First-principles data

Crystal & Symmetry & System & Theory & Average volume per atom [Å³/atom] \\
\hline
Cd2 Hg2 S2 Se1 Te1 & Pm, #6 & +1% uniaxial strain along [010] & r2SCAN meta-GGA & 28.9 \\